Computed values

Within r2SCAN, La2RuCuN (P4/mmm) is found to have a Bader partial charge averaged over La sites of 1.45 e, a Bader partial charge averaged over Ru sites of -0.41 e, a Bader partial charge averaged over Cu sites of -1.02 e and a Bader partial charge averaged over N sites of -1.48 e.
Within HSE12, CaLiN (Pnma, no. 62) is found to have a theoretical Eg^dir of 2.685 eV.
a Mo4Nb3Ti2(0001) slab (P-3m1, no. 164) was studied in r2SCAN, where its E_surf equals 2.4 J m⁻².
Ga3La2 (Cmce, no. 64) was studied in r2SCAN, where its perceptual lightness L* equals 82, its a* (CIELAB colour) equals -3, its color parameter b* equals 3 and its CIELAB chroma equals 4.
In5AsSb4 (R3m, no. 160) was studied in AM05, where its DOS near EF (about ±0.2 eV) equals 0.047 states/eV per atom.
CoOs(NH3)6(SCN)6 (P-1, no. 2) was studied in r2SCAN+rVV10, where its enthalpy of formation equals -0.2 eV/atom.
Within r2SCAN, CuCrTiS4 (Ima2) is found to have a 11 component of the elastic stiffness tensor in Voigt notation of 161 GPa, a 12 component of the elastic stiffness tensor in Voigt notation of 76.7 GPa, a 13 component of the elastic stiffness tensor in Voigt notation of 59.0 GPa, a 22 component of the elastic stiffness tensor in Voigt notation of 142 GPa, a 23 component of the elastic stiffness tensor in Voigt notation of 67.8 GPa and a 33 component of the elastic stiffness tensor in Voigt notation of 161 GPa.
1T-RhTe2 (P-3m1) was studied in G0W0@r2SCAN, where its excited-electron lifetime at 2 eV from one-shot GW equals 8.8 fs, its inelastic mean free path (IMFP) of 2 eV electrons from G₀W₀ equals 6.3 nm, its inelastic mean free path (IMFP) of 5 eV electrons from G₀W₀ equals 2.78 nm, its hot-hole lifetime at 2 eV (G0W0) equals 4.4 fs and its inelastic scattering length of holes at 2 eV in the G0W0 approximation equals 1.3 nm.